Computed values

- LiMg2InSe4 (space group Pmn21): r²SCAN+rVV10 unit cell volume (Z = 2) 416.5 Å³, volume per atom 26.03 Å³